{"compound": "ordered HfSe0.5S1.5", "space_group": "P-3m1, trigonal", "system": "300 K", "method": "r2SCAN+rVV10", "grain-interior phonon thermal conductivity parallel to a at 100 nm grain size [W/(m·K)]": 6.2, "lattice thermal conductivity κL of an individual 100 nm crystallite along the b axis [W/(m·K)]": 6.2, "c-axis lattice thermal conductivity of a single 100 nm grain [W/(m·K)]": 1.1}
{"compound": "O-form P2O5", "method": "r²SCAN", "longitudinal e_max [C/m²]": 0.40, "effective d33 along the optimum direction [pC/N]": 17.2, "largest piezoelectric shear constant d [pC/N]": 36.4, "magnitude of the hydrostatic piezoelectric strain constant [pC/N]": 9.7, "largest longitudinal piezoelectric voltage constant [mV m/N]": 380, "square of the maximum thickness-mode electromechanical coupling factor [%]": 9.5}
{"compound": "ordered Ta2.5Nb0.5Ir", "space_group": "P-4m2, tetragonal", "method": "r²SCAN", "shear modulus [GPa]": 132, "tensile modulus [GPa]": 338, "Poisson ratio": 0.28, "D_calc [g/cm^3]": 16.9, "bulk modulus (K) [GPa]": 256, "A^U": 0.50}
{"compound": "Ba4RhSbO8", "space_group": "Cmmm, orthorhombic", "system": "silicon-on-antimony substitution", "method": "r2SCAN with HSE06 band edges", "remark": "further charges may be stable", "unpaired-spin count for q = 0": 1, "unpaired-spin count for q = -1": 0.00}
{"compound": "Rb3PdH5", "space_group": "P4/mbm, tetragonal", "method": "r²SCAN", "mean Bader basin volume V_Bader of Rb [Å^3]": 29.2, "mean Bader basin volume V_Bader of Pd [Å^3]": 28.1, "mean Bader basin volume V_Bader of H [Å^3]": 12.8}
{"compound": "Pm-3m TlCl(100) on I4/mmm Bi2O2Te(112)", "method": "r2SCAN+rVV10", "work per unit area to separate the interface into two free surfaces [J m⁻²]": 0.334, "shortest interatomic distance across the interface [Å]": 2.78, "interfacial dipole [eV]": -0.254}
{"compound": "AgScGeO4", "space_group": "I-4", "method": "r²SCAN", "hole effective mass (harmonic mean over directions) [m₀]": 4.364}
{"compound": "FeOF", "space_group": "Pnma, orthorhombic", "method": "r2SCAN+U", "D_calc [g/cm^3]": 4.18, "measured": "FeOF (rutile, P42/mnm): density 4.55 g/cm³ (single crystal, X-ray density, X-ray cell)"}
{"compound": "HfZr12In3", "space_group": "P4/mmm, tetragonal", "method": "r²SCAN", "R at λ = 450 nm [%]": 54, "R at λ = 550 nm [%]": 57, "R at λ = 633 nm [%]": 59, "R at λ = 650 nm [%]": 59}
{"compound": "amorphous Hf41La37Sc22 oxide", "method": "r2SCAN+rVV10", "remark": "a learned potential made the glass", "material density [g/cm^3]": 7.06}
{"compound": "Fe4O5", "space_group": "Cmcm, orthorhombic", "method": "BLYP", "formation energy [eV per atom]": -1.2}
{"compound": "P4/nmm BiOCl(001) on Cmc21 SrBi2Ta2O9(100)", "method": "r2SCAN+rVV10 with HSE06 band edges", "valence band offset of BiOCl with respect to SrBi2Ta2O9 [eV]": -0.267, "conduction band offset of BiOCl with respect to SrBi2Ta2O9 [eV]": -0.640}
{"compound": "BaNi2Ge2", "space_group": "Cmcm, orthorhombic", "method": "r²SCAN", "occupation n_5p per Ba atom": 6.0, "DOS-weighted average of E − EF over occupied Ba 5p states [eV]": -13.72, "occupation n_3d per Ni atom": 8.9, "DOS-weighted average of E − EF over occupied Ni 3d states [eV]": -1.98, "occupation n_4s per Ge atom": 1.6, "DOS-weighted average of E − EF over occupied Ge 4s states [eV]": -8.74}
{"compound": "ordered BeZn0.5Hg0.5S2", "space_group": "P-42m, tetragonal", "method": "HSE06", "min. optical phonon freq. at Γ (imag. as negative) [cm-1]": 68.81}
{"compound": "SrBiBS4", "space_group": "C2/m, monoclinic", "method": "r2SCAN+rVV10", "mean atomic volume [A^3/atom]": 23}
{"compound": "C6H12CaO12Zn", "space_group": "C2/c, monoclinic", "method": "r2SCAN+rVV10", "mean net atomic charge of Ca from Bader analysis [e]": 1.66, "mean net atomic charge of Zn from Bader analysis [e]": 1.46, "mean net atomic charge of H from Bader analysis [e]": 0.45, "mean net atomic charge of C from Bader analysis [e]": 1.12, "mean net atomic charge of O from Bader analysis [e]": -1.27}
{"compound": "NbPdCu", "space_group": "I4mm, tetragonal", "method": "r²SCAN", "formation energy [eV per atom]": -0.1}
{"compound": "KUBr6", "space_group": "Cc, monoclinic", "method": "r2SCAN+rVV10", "distance to the convex hull [meV per atom]": 0.0, "cohesive energy (E_coh) [eV per atom]": 3.56, "D_calc [g/cm^3]": 4.21, "ΔEf with SOC [eV per atom]": -1.599}
{"compound": "BiScO4", "space_group": "Cmmm, orthorhombic", "system": "(311) surface plane", "method": "r²SCAN", "surface energy [J m⁻²]": 0.9}
{"compound": "Ba4FeRe2O12", "space_group": "C2/m, monoclinic", "method": "r2SCAN+U", "distance to the convex hull [meV per atom]": 0.0, "D_calc [g/cm^3]": 7.36, "ΔEf with SOC [eV per atom]": -2.591}
{"compound": "Co2PdPt6", "space_group": "C2/m, monoclinic", "method": "r²SCAN", "modulus of the Co atomic spin moment with SO coupling [μB]": 2.26, "modulus of the Pd atomic spin moment with SO coupling [μB]": 0.27, "modulus of the Pt atomic spin moment with SO coupling [μB]": 0.29, "total spin mag. moment incl. SO coupling [μB per formula unit]": 6.22}
{"compound": "CsSrCrF6", "space_group": "Imma, orthorhombic", "method": "r2SCAN+U shifted to the HSE06 gap", "long-wavelength refractive index": 1.48, "clamped-ion dielectric permittivity ε(∞)": 2.20, "n(589 nm)": 1.49, "optical anisotropy Δn in the long-wavelength limit": 0.024, "birefringence Δn at 589 nm": 0.025, "Vd": 80}
{"compound": "VMoB3", "space_group": "Cmcm, orthorhombic", "method": "r²SCAN", "formation energy [eV per atom]": -0.6}
{"compound": "Ba2Zn2Sb2O", "space_group": "P6_3/mmc, hexagonal", "method": "r2SCAN+rVV10 and r2SCAN", "average ħω_LO [meV]": 27}